First-principles data

Sc3PtSi3 [Pnma], dilute Ca solute / r2SCAN (remark: it replaces Sc; with a chemical potential of -1.75 eV for the replaced atom) / heat of solution from its element -0.73 eV
PbSe₄Tl₂Zr [C2/c, monoclinic] / r²SCAN + SOC / valence spin splitting 0.00 meV / valence spin splitting coefficient α 0.00 eV Å / conduction spin splitting 0.00 meV / conduction spin splitting coefficient α 0.00 eV Å
Fe(110)/ZnSiN₂(010) / r²SCAN+rVV10 / shortest distance across 2.04 Å / interface dipole 0.526 eV
YHfNbO6 [P-31c] / r2SCAN / volume 13.1 Å³ per atom
Na₄Ni₅Pd [Cm, monoclinic] / SOGGA / density of states within about 0.4 eV of the Fermi level 1.112 states/eV per atom / spin polarisation near the Fermi level -42.98 % / largest spin moment on one atom 0.480 μB / energy of mixing from Na2Pd3 and Na2Ni3 in the Immm structure -1.861 meV/atom
HfCuSiAs [P4/nmm] / r2SCAN / nearest neighbours (Cu–As) 2.50 Å / nearest neighbours (Si–Si) 2.56 Å / nearest neighbours (Hf–As) 2.75 Å
Cu₂Sc₃Y [Pmc2₁, orthorhombic] / r2SCAN / site moments (Y) 0.14 μB
IrMnO₈Rh₂ [Cmmm, orthorhombic] / r²SCAN+U / shear modulus 103 GPa / Young's modulus 274 GPa / Poisson ratio 0.32 / density 7.89 g/cm³ / hydrostatic bulk modulus 254 GPa / universal anisotropy index 3.3
C₁₂H₁₈Br₄ [Cc, monoclinic], V_Br, site 4a at 0.36 0.02 0.31 / r²SCAN+rVV10 with HSE06 band edges / zero phonon line (electron capture at charge 0) 2.85 eV / relaxation energy (electron capture at charge 0) 1.93 eV / mean phonon energy (electron capture at charge 0) 56 meV / classical barrier to nonradiative capture (electron capture at charge 0) 0.11 eV / emission width at 300 K (electron capture at charge 0) 0.87 eV
SrPbO3 [C2/m] / r2SCAN / lowest optical phonon at the zone centre (negative if imaginary) 76.89 cm⁻¹ / mean electronic relative permittivity 4.586 / long-wavelength refractive index (mean over directions) 2.142
Ca₄ClIP₂ [R3̄m, rhombohedral] / PBEsol / elastic Debye temperature 307.0 K
In3SnI5 [P212121] / r²SCAN+rVV10 / volume 37.3 Å³ per atom
Mo₅Nb₆W [Imm2, orthorhombic] / PBEsol / density of states within about 0.4 eV of the Fermi level 0.688 states/eV per atom / shear modulus (Hill average) 84.99 GPa / Young's modulus (Hill average) 227.6 GPa / highest zone-centre vibration of the computed cell 259.5 cm⁻¹ / energy of mixing from NbW and NbMo in the Fd-3m structure -0.381 meV/atom / Poisson's ratio (Hill average) 0.339
Al₂Ga₂Lu₃N₇ [R3m, rhombohedral] / PET-OMat-S (machine-learned potential) / volume 11.0 Å³ per atom
AlLa₂MgO₆ [R3̄, rhombohedral] / r2SCAN / Curie temperature 155 K / mean field temperature 195 K / Curie Weiss temperature 195 K / magnon bandwidth 840 meV
AlFe₅Ga₂ [I4/mmm, tetragonal] / r2SCAN / wavelength (dip in reflectance) 630 nm / reflectance (dip in reflectance) 47 %